First-principles data

formula & symmetry & case & theory & remark & result \\
\hline
tetragonal TiZr$_2$Zn$_3$ & P4/mmm & - & DFT (PBEsol) & - & bulk modulus 121 GPa \\
tetragonal BaPtAl & P4/nmm & - & r2SCAN+rVV10 & - & resistivity times mean free path along worst axis 56.1 ×10⁻¹⁶ Ω m² \\
tetragonal Li$_7$VN$_4$ & P4$_2$/nmc & - & r2SCAN meta-GGA & - & isochoric specific heat at 298 K 1.30 J/(g K) \\
tetragonal WPt$_{14}$Cu & P4/mmm & - & r2SCAN meta-GGA & - & interband ε2 (3 eV) 13; interband ε2 (5 eV) 5.7 \\
C12H8CdI2N2 & C2/c & - & r2SCAN+rVV10 & - & nearest neighbours (H–C) 1.08 Å; nearest neighbours (N–C) 1.32 Å; nearest neighbours (C–C) 1.36 Å; nearest neighbours (N–Cd) 2.37 Å; nearest neighbours (H–I) 2.88 Å \\
monoclinic RbFe$_2$PdCl$_8$ & C2/m & - & HSE06 hybrid DFT & - & calculated least direct gap 1.56 eV \\
tetragonal NbRh$_2$Hg & I4/mmm & - & BEEF-vdW & - & calculated band gap 0.00 eV \\
Si–N–O glass (40 at.% Si, 40 at.% N and 20 at.% O) & - & thallium-for-silicon substitution (TlSi), mean across sites & r2SCAN meta-GGA & the same calculation in HSE06 failed its lab check in oxides; a learned potential made the glass & transition level above valence band (0/-1) 0.36 eV; transition level above valence band (-1/-2) 2.70 eV \\
tetragonal RhPtNi$_2$ & I$\bar{4}$m2 & (100) slab, thickness t = 7.3 Å & r2SCAN meta-GGA & - & mean distance to the nearest neighbour 2.514 Å; distance between the film's outermost nuclei 5.503 Å; shortest distance between two atoms 2.441 Å \\
monoclinic Ca$_3$Zn$_2$Sb$_4$ & C2/m & - & r2SCAN+rVV10 & - & states at the Fermi level per eV per atom of its element (Ca 3d) 0.093; states at the Fermi level per eV per atom of its element (Zn 3d) 0.007; states at the Fermi level per eV per atom of its element (Sb 5s) 0.012; states at the Fermi level per eV per atom of its element (Sb 5p) 0.24 \\
Li8PbO6 & R-3 & - & r2SCAN meta-GGA & - & elastic constant (C11) 170 GPa; elastic constant (C12) 55.4 GPa; elastic constant (C13) 48.9 GPa; elastic constant (C33) 173 GPa; elastic constant (C44) 62.2 GPa; elastic constant (C14) -1.2 GPa \\
tetragonal SrGa$_2$S$_4$ & I422 & - & r2SCAN + SOC & - & valence spin splitting 1 meV; conduction spin splitting 0.00 meV \\